According to PET-OMat-S (machine-learned potential), AlInSc₃N₅ [C2/m] has a unit-cell volume (40 atoms) of 449.2 Å³.

At the r²SCAN level, AlLaTeSe [Pm] shows a unit-cell volume (Z = 3) of 330.5 Å³.

At the GGA-PBE level, CrB-type YSi [Cmcm] shows a unit-cell volume (8 atoms) of 173.2 Å³ and a volume per atom of 21.65 Å³.

At the r2SCAN+rVV10 level, cubic spinel In₂CdO₄ shows a unit-cell volume (56 atoms) of 771.7 Å³.

At the HSE06+D3 level, CBiO₃ [R3̄m] shows a unit-cell volume (hexagonal axes, 30 atoms) of 415.5 Å³.

According to GGA-PBE, NaAuSe [Cmme] has a unit-cell volume of 400.9 Å³, a number of formula units Z of 4 and a volume per atom of 33.41 Å³.

At the rev-vdW-DF2 level, Mo₂WTaS₈ [P3m1] shows a unit-cell volume (Z = 1) of 218.8 Å³ and a volume per atom of 18.23 Å³.

At the MACE-MPA-0 (machine-learned potential) level, LaBa₃O₄ [C2/m] shows a unit-cell volume of 338.3 Å³, a number of formula units Z of 2 and a volume per atom of 21.14 Å³.

At the GGA-PBEsol level, delta′-Ti2N [I41/amd] shows a unit-cell volume of 148.1 Å³ and a number of formula units Z of 4.

At the r²SCAN level, NaLaO₄ [I4₁/a] shows a unit-cell volume (Z = 4) of 338.6 Å³.

According to mBEEF, GaY4N5 [Imm2] has a unit-cell volume of 334.6 Å³ and a number of atoms in the cell of 20.

At the PET-OMAD-S (machine-learned potential) level, Ag₃Zn₃AsP₂ [P6̄] shows a unit-cell volume of 150.0 Å³, a number of formula units Z of 1 and a volume per atom of 16.67 Å³.

At the r²SCAN level, Ti₅ScN₃ [C2/m] shows a unit-cell volume of 471.2 Å³ and a number of atoms in the cell of 36.

According to r2SCAN+D4, Li2Ca2SbBi [P-6m2] has a unit-cell volume of 151.1 Å³ and a number of formula units Z of 1.

According to GGA-PBEsol, TaLaSr₂As₄ [C2/m] has a unit-cell volume of 410.3 Å³ and a number of atoms in the cell of 16.

According to SevenNet-l3i5 (machine-learned potential), Pt2Al [P63/mmc] has a unit-cell volume of 90.38 Å³ and a number of formula units Z of 2.